Simulation summary

PBEsol+DMFT run on Ti2TaN3 in P63mc finished: electronic specific heat coefficient = 4.242 mJ/(mol K²)
PBEsol+DMFT run on Ru4Sr2Ge2AsP in Amm2 finished: electronic specific heat coefficient = 10.59 mJ/(mol K²)
PBEsol+DMFT run on TiGaCu2S4 in I-4, lattice parameters set to Cu2GaAlS4 values finished: electronic specific heat coefficient = 34.040 mJ/(mol K²)
PBEsol+DMFT run on TiZrB4 in P6/mmm, 1/1 superlattice finished: electronic specific heat coefficient = 1.710 mJ/(mol K²)
PBEsol+DMFT run on ZrCo2Sn in I4/mmm finished: electronic specific heat coefficient = 28.600 mJ/(mol K²)
PBEsol+DMFT run on V2Ni3 in Cmcm finished: electronic specific heat coefficient = 31.805 mJ/(mol K²)
PBEsol+DMFT run on AgCu2Ba3O6 in C2/m finished: electronic specific heat coefficient = 7.15 mJ/(mol K²)
PBEsol+DMFT run on Ni4Ir in I4/m finished: electronic specific heat coefficient = 36.145 mJ/(mol K²)
PBEsol+DMFT run on Mn2SiGe in P21 finished: electronic specific heat coefficient = 36.540 mJ/(mol K²)
PBEsol+DMFT run on GaAgPd2 in P4/mmm finished: electronic specific heat coefficient = 2.760 mJ/(mol K²)
PBEsol+DMFT run on HNiS2 in Pmn21 finished: electronic specific heat coefficient = 2.844 mJ/(mol K²)
PBEsol+DMFT run on HfNbS2Te2 in P3m1 finished: electronic specific heat coefficient = 11.946 mJ/(mol K²)
PBEsol+DMFT run on tetragonal RuTa, (100) plane strained biaxially by -0.5% finished: electronic specific heat coefficient = 4.972 mJ/(mol K²)
PBEsol+DMFT run on Ti3Ni2Ga in P4/mmm finished: electronic specific heat coefficient = 19.722 mJ/(mol K²)
PBEsol+DMFT run on Al2Co3Si in P4/mmm finished: electronic specific heat coefficient = 21.870 mJ/(mol K²)
PBEsol+DMFT run on CoAuSn4 in P4/mmm finished: electronic specific heat coefficient = 7.674 mJ/(mol K²)
PBEsol+DMFT run on Rh5Os4 in I4/mmm finished: electronic specific heat coefficient = 21.096 mJ/(mol K²)
PBEsol+DMFT run on RuSbAs in P21/c finished: electronic specific heat coefficient = 4.365 mJ/(mol K²)
PBEsol+DMFT run on ZnPd2Sc3 in P4/mmm finished: electronic specific heat coefficient = 9.372 mJ/(mol K²)
PBEsol+DMFT run on Ti6CuTe2 in P-62m, (10-10) surface, 6.1 Å film finished: electronic specific heat coefficient = 54.369 mJ/(mol K²)
PBEsol+DMFT run on Cr2FeS4 in C2/m, -2.4% biaxial strain parallel to (001), zero out-of-plane strain finished: electronic specific heat coefficient = 15.932 mJ/(mol K²)
PBEsol+DMFT run on Nb2TaC2 in Immm finished: electronic specific heat coefficient = 4.095 mJ/(mol K²)
PBEsol+DMFT run on Pd4AuSn in C2/m finished: electronic specific heat coefficient = 4.896 mJ/(mol K²)
PBEsol+DMFT run on Ni3PtGe2 in P4mm finished: electronic specific heat coefficient = 3.522 mJ/(mol K²)